DFT results

| crystal | symmetry | functional | unit-cell volume [Å³] | number of formula units Z | volume per atom [Å³] |
|---|---|---|---|---|---|
| Cd3HgTe2S2 | Cm | SevenNet-l3i5 (machine-learned potential) | 498.9 | 2 | 31.18 |